PBEsol predicts that ZrTi3N4 [R-3m] has a volume of the conventional unit cell (hexagonal axes) of 238.3 Å³ and a number of atoms in the cell of 24.

PET-OMAD-S (machine-learned potential) gives ordered In0.75Al0.25As [P3m1] a volume of the unit cell (8 atoms) of 214.9 Å³.

WC gives Zr6FeBi2 [P-62m] a volume of the conventional unit cell of 192.8 Å³ and a number of atoms in the cell of 9.

PBEsol predicts that Au2HgSiTe4 [I-42m] has a unit cell volume (Z = 2) of 483.8 Å³ and a volume per atom of 30.24 Å³.

PET-MAD-S 1.6 (machine-learned potential) predicts that NbW2TiSi4 [Pmm2] (remark: doubtful: it relaxed to a cell whose proportions differ from the given one's by over 8%) has a unit cell volume (8 atoms) of 124.6 Å³ and a volume per atom of 15.57 Å³.

r²SCAN predicts that Ca10AlTi8TaSi10O50 [P-1] has a unit cell volume of 920.0 Å³ and a number of formula units Z of 1.

r2SCAN+U gives Fe3Cr2SnP6O24 [P1] a unit-cell volume of 437.4 Å³ and a number of formula units Z of 1.

PET-OMat-S (machine-learned potential) gives B3 aluminium phosphide a volume of the conventional unit cell of 167.1 Å³ and a number of formula units Z of 4.